First-principles data

Bi6ZnO7(PO4)2 in C2, Zn-on-Bi antisite defect, site 4c at 0.03 0.54 0.74, in the growth that favours it most by r²SCAN with HSE06 band edges => formation energy with Fermi level at valence band top (charge -1) 3.28 eV
Sr6Pd5O15 in C2, H in an interstitial position, in equilibrium with the phases into which the crystal would decompose by r²SCAN with HSE06 band edges => formation energy with Fermi level at valence band top (charge +1) -0.78 eV, formation energy with Fermi level at valence band top (charge 0) 0.93 eV, formation energy with Fermi level at valence band top (charge -1) 3.26 eV
La3AgSiSe7 in P6_3, La-on-Ag antisite defect, in the growth that favours it most by r²SCAN with HSE06 band edges (remark: further charges may be stable) => formation energy with Fermi level at valence band top (charge +2) -0.53 eV
CdGaAsS in R3m, O on As's site, in the growth that favours it most by r²SCAN with HSE06 band edges => formation energy with Fermi level at valence band top (charge +1) 1.41 eV, formation energy with Fermi level at valence band top (charge -1) 3.75 eV
Hf2ZrPt4Sb4 in I-42m, Zr vacancy, in the growth that favours it most by r²SCAN with HSE06 band edges (remark: further charges may be stable) => formation energy with Fermi level at valence band top (charge -1) 4.08 eV, formation energy with Fermi level at valence band top (charge -3) 5.18 eV, formation energy with Fermi level at valence band top (charge -4) 5.95 eV
BN in F-43m, N monovacancy, in the growth that favours it most by r²SCAN with HSE06 band edges (remark: further charges may be stable) => formation energy with Fermi level at valence band top (charge +3) -0.52 eV, formation energy with Fermi level at valence band top (charge +2) -0.02 eV, formation energy with Fermi level at valence band top (charge +1) 0.76 eV, formation energy with Fermi level at valence band top (charge 0) 5.41 eV, formation energy with Fermi level at valence band top (charge -1) 10.28 eV, formation energy with Fermi level at valence band top (charge -2) 14.84 eV
Ag2BiSbSe4 in Imma, Ag-on-Bi antisite defect, in the growth that favours it most by r²SCAN with HSE06 band edges (remark: further charges may be stable) => formation energy with Fermi level at valence band top (charge 0) 0.11 eV, formation energy with Fermi level at valence band top (charge -1) 0.11 eV, formation energy with Fermi level at valence band top (charge -2) 0.11 eV
B1 SrS, S monovacancy, in the growth that favours it most by r²SCAN+rVV10 with HSE06 band edges (remark: further charges may be stable) => formation energy with Fermi level at valence band top (charge +2) -3.94 eV, formation energy with Fermi level at valence band top (charge +1) -2.44 eV, formation energy with Fermi level at valence band top (charge 0) 0.44 eV